## Ti3TaC4 in Cmmm
r2SCAN meta-GGA results
bare conduction-electron plasma energy E$_p$: 5.33 eV
ħω of the lowest plasmon: 23.22 eV
absorptance averaged over the solar spectrum in the opaque limit: 52 %
luminous transmittance of a 10 nm thick film: 28 %
spectral extent of optical hyperbolicity: 0.00 eV
mean ε2 over 800–2500 nm (interband only, no Drude term): 7.3

## Ba2AlGeP in P21/m, at 600 K
r2SCAN+rVV10 results
lattice component of thermal conductivity (κ$_l$): 1.1 W/m·K
phonon thermal conductivity of the isotopically pure crystal: 1.1 W/m·K
κ$_L$ at 100 nm grain size: 0.88 W/m·K
phononic thermal diffusivity: 0.86 mm²/s
C$_V$ per unit volume: 1.26 MJ/(m³ K)
C$_v$-weighted anharmonic phonon linewidth as % of frequency: 3.7

## CoAlGe in P4/nmm
PBEsol+DMFT results
largest local d moment surviving at long times in the paramagnet: 0.242 μ_B
maximum short-time (τ = 0) d-shell moment: 1.352 μ_B
QP mass enhancement: 1.417

## Ca2Sb2S5 in P21/c
r2SCAN+rVV10 results
bulk modulus: 38 GPa

## rhombohedral Na$_3$PdRh$_3$O$_8$ in R-3m
r2SCAN meta-GGA results
avg. Bader charge (Na): 0.88 e
avg. Bader charge (Pd): 1.35 e
avg. Bader charge (Rh): 1.34 e
avg. Bader charge (O): -1.00 e

## monoclinic CdSnSbP in Cc, missing Cd atom, in the growth that favours it most
r2SCAN+rVV10 with HSE06 band edges results
remark: further charges may be stable
E$_{form}$ at the VBM (q = +2): 2.22 eV
E$_{form}$ at the VBM (q = +1): 1.92 eV
E$_{form}$ at the VBM (q = 0): 1.83 eV
E$_{form}$ at the VBM (q = -1): 2.16 eV
E$_{form}$ at the VBM (q = -2): 2.29 eV

## α-copper(II) orthovanadate in P-1, at 600 K
r2SCAN meta-GGA results
force from third-order IFCs as % of that from second-order IFCs at classical thermal displacements: 24
percentage of the inverse lifetime of heat-carrying phonons due to four-phonon collisions: 29
percentage contribution of tunneling to thermal conductivity: 28

## majindeite (Mg$_2$Mo$_3$O$_8$), Mo-on-Mg antisite defect, site 2b at 1/3 2/3 0.44
r2SCAN with HSE06 band edges results
remark: further charges may be stable
emission linewidth at 300 K for electron capture by the +2 charge state: 0.36 eV